Calculated properties

Calculations on Al7As5Sb2 [R3m] with GGA-PBEsol yield a mh* (harmonic average over directions) of 0.277 mₑ.
With HSE, we obtain for the V-Pt-Ga compound VPt2Ga [P6_3/mmc] a computed E_gap of 0.00 eV.
Calculations on the point defect Sb_Bi (3-fold site) in Bi4As3 (bismuth arsenide) [R-3m] (on 1 of 16 sublattice sites) with r²SCAN (remark: doubtful: the cells may differ in a second way, such as a distortion that only some of them made, so their differences needn't come from the stated change) yield a lattice parameter a of 4.047 Å, a lattice parameter c of 42.85 Å, an average bond length at the dopant site (3 nearest neighbors) of 2.677 Å and a relative variation of the volume per atom of 3.483 %.
With r²SCAN, we obtain for Hf2AlGe4 [P-4m2] a shear modulus μ of 61.3 GPa, a modulus of elasticity of 155 GPa, a Poisson's coefficient ν of 0.26, a volumetric mass density of 8.60 g/cc, a bulk modulus −V(∂P/∂V) of 108 GPa and an AU of 0.67.
With r²SCAN, we obtain for amorphous Co69B16Fe15 (remark: a learned potential made the glass) a specific mass of 8.27 g/cc.
With GGA-PBEsol, we obtain for Mg2Fe3Ge (magnesium iron germanide) [R-3m] a magnetic moment of 0.94 Bohr magnetons per atom.
Calculations on CaCo6As4 (calcium cobalt arsenide) [P-6m2] with r²SCAN yield an average Bader volume of Ca of 11.6 Å3, an average Bader volume of Co of 11.4 Å3 and an average Bader volume of As of 16.5 Å3.
With r²SCAN, we obtain for Fr2LiRh3F12 [R-3m] a me* in the ab plane of 4.1 mₑ.